First-principles data

[r2SCAN+rVV10] orthorhombic CuYSrTeS2 [#63]: field gradient Vzz (S) = 3.99 ×10²¹ V/m², field gradient's asymmetry (S) = 0.39, quadrupole coupling size (S) = 6.69 MHz, highest NQR line (S) = 3.43 MHz
[r²SCAN] Nb12RuSn3 [Pmmm]: field gradient Vzz (Ru) = -1.13 ×10²¹ V/m², field gradient's asymmetry (Ru) = 0.09, quadrupole coupling size (Ru) = 12.6 MHz, highest NQR line (Ru) = 3.77 MHz
[r²SCAN] SrCoNiSi2 [I-4m2]: field gradient Vzz (Sr) = -3.30 ×10²¹ V/m², field gradient's asymmetry (Sr) = 0.00, quadrupole coupling size (Sr) = 24.3 MHz, highest NQR line (Sr) = 4.06 MHz, field gradient Vzz (Co) = -3.31 ×10²¹ V/m², field gradient's asymmetry (Co) = 0.00
[r2SCAN+rVV10] monoclinic C16H20Cl2N4O4 [#5]: field gradient Vzz (Cl) = 4.07 ×10²¹ V/m², field gradient's asymmetry (Cl) = 0.95, quadrupole coupling size (Cl) = 8.04 MHz, highest NQR line (Cl) = 4.59 MHz
[r²SCAN] tetragonal PdIr4Ti5 [#123]: field gradient Vzz (Pd) = 2.86 ×10²¹ V/m², field gradient's asymmetry (Pd) = 0.00, quadrupole coupling size (Pd) = 45.7 MHz, highest NQR line (Pd) = 13.7 MHz
[r²SCAN] monoclinic HfMg2O4 [#12]: field gradient Vzz (Mg) = -1.32 ×10²¹ V/m², field gradient's asymmetry (Mg) = 0.98, quadrupole coupling size (Mg) = 6.33 MHz, highest NQR line (Mg) = 1.68 MHz, field gradient Vzz (Hf) = 32.4 ×10²¹ V/m², field gradient's asymmetry (Hf) = 0.57
[r2SCAN+U] tetragonal CrAlCdO4 [#91]: field gradient Vzz (Cd) = 0.66 ×10²¹ V/m², field gradient's asymmetry (Cd) = 0.61, field gradient Vzz (Al) = -1.25 ×10²¹ V/m², field gradient's asymmetry (Al) = 0.09, quadrupole coupling size (Al) = 4.42 MHz, highest NQR line (Al) = 1.33 MHz
[r²SCAN] trigonal K2PtP2O8 [#147]: field gradient Vzz (K) = -1.59 ×10²¹ V/m², field gradient's asymmetry (K) = 0.00, quadrupole coupling size (K) = 2.32 MHz, highest NQR line (K) = 1.16 MHz, field gradient Vzz (P) = -2.46 ×10²¹ V/m², field gradient's asymmetry (P) = 0.00
[r2SCAN+rVV10] GeTe3 [Pmm2]: field gradient Vzz (Ge) = 2.47 ×10²¹ V/m², field gradient's asymmetry (Ge) = 0.74, quadrupole coupling size (Ge) = 11.7 MHz, highest NQR line (Ge) = 1.86 MHz
[r2SCAN+rVV10] monoclinic C13H12ClN3O4 [#15]: field gradient Vzz (Cl) = -0.24 ×10²¹ V/m², field gradient's asymmetry (Cl) = 0.65, quadrupole coupling size (Cl) = 0.475 MHz, highest NQR line (Cl) = 0.253 MHz
[r²SCAN] orthorhombic PtPdSi [#62]: field gradient Vzz (Pd) = -3.06 ×10²¹ V/m², field gradient's asymmetry (Pd) = 0.34, quadrupole coupling size (Pd) = 48.9 MHz, highest NQR line (Pd) = 14.4 MHz, field gradient Vzz (Si) = -2.05 ×10²¹ V/m², field gradient's asymmetry (Si) = 0.26
[r2SCAN+rVV10] orthorhombic BiSnBa [#71]: field gradient Vzz (Bi) = -64.2 ×10²¹ V/m², field gradient's asymmetry (Bi) = 0.05, quadrupole coupling size (Bi) = 655 MHz, highest NQR line (Bi) = 109 MHz
[r²SCAN] cubic PdRhTa6 [#200]: field gradient Vzz (Ta) = 17.9 ×10²¹ V/m², field gradient's asymmetry (Ta) = 0.37, quadrupole coupling size (Ta) = 1375 MHz, highest NQR line (Ta) = 290 MHz, field gradient Vzz (Rh) = 0.00 ×10²¹ V/m², field gradient Vzz (Pd) = 0.00 ×10²¹ V/m²
[r²SCAN] tetragonal In2Pd2Mg [#127]: field gradient Vzz (Mg) = 2.38 ×10²¹ V/m², field gradient's asymmetry (Mg) = 0.00, quadrupole coupling size (Mg) = 11.4 MHz, highest NQR line (Mg) = 3.43 MHz, field gradient Vzz (Pd) = -3.36 ×10²¹ V/m², field gradient's asymmetry (Pd) = 0.78
[r²SCAN] NaInAs2O7 [C2/c]: field gradient Vzz (Na) = 1.41 ×10²¹ V/m², field gradient's asymmetry (Na) = 0.32, quadrupole coupling size (Na) = 3.56 MHz, highest NQR line (Na) = 1.81 MHz, field gradient Vzz (In) = 2.86 ×10²¹ V/m², field gradient's asymmetry (In) = 0.56
[r2SCAN+rVV10] monoclinic RuLa4Te3 [#13]: field gradient Vzz (Ru) = -22.1 ×10²¹ V/m², field gradient's asymmetry (Ru) = 0.04, quadrupole coupling size (Ru) = 246 MHz, highest NQR line (Ru) = 73.8 MHz
[r2SCAN+rVV10] tetragonal AlAgI4 [#82]: field gradient Vzz (I) = 40.3 ×10²¹ V/m², field gradient's asymmetry (I) = 0.75, quadrupole coupling size (I) = 670 MHz, highest NQR line (I) = 185 MHz
[r²SCAN] monoclinic YCs3F6 [#14]: field gradient Vzz (Y) = 1.39 ×10²¹ V/m², field gradient's asymmetry (Y) = 0.20
[r²SCAN] orthorhombic AuPd4Te [#65]: field gradient Vzz (Te) = -0.96 ×10²¹ V/m²
[r²SCAN] monoclinic Ta3Sc2Ge4 [#14]: field gradient Vzz (Sc) = 1.28 ×10²¹ V/m², field gradient's asymmetry (Sc) = 0.73, quadrupole coupling size (Sc) = 6.81 MHz, highest NQR line (Sc) = 1.38 MHz
[r²SCAN] trigonal AlCuNiHf [#164]: field gradient Vzz (Hf) = -13.7 ×10²¹ V/m², field gradient's asymmetry (Hf) = 0.00, quadrupole coupling size (Hf) = 1119 MHz, highest NQR line (Hf) = 240 MHz, field gradient Vzz (Ni) = -0.30 ×10²¹ V/m², field gradient's asymmetry (Ni) = 0.00
[r²SCAN] tetragonal Pb3TlCa4 [#123]: field gradient Vzz (Tl) = 13.2 ×10²¹ V/m², field gradient's asymmetry (Tl) = 0.00
[r²SCAN] orthorhombic Pd5Mn2V [#55]: field gradient Vzz (V) = 0.68 ×10²¹ V/m², field gradient's asymmetry (V) = 0.16, quadrupole coupling size (V) = 0.856 MHz, highest NQR line (V) = 0.183 MHz, field gradient Vzz (Mn) = -0.73 ×10²¹ V/m², field gradient's asymmetry (Mn) = 0.41
[r2SCAN+rVV10] monoclinic CaSr2Ba3Te6 [#12]: field gradient Vzz (Sr) = 0.67 ×10²¹ V/m², field gradient's asymmetry (Sr) = 0.23, quadrupole coupling size (Sr) = 4.95 MHz, highest NQR line (Sr) = 0.822 MHz, field gradient Vzz (Ca) = 0.27 ×10²¹ V/m², field gradient's asymmetry (Ca) = 0.06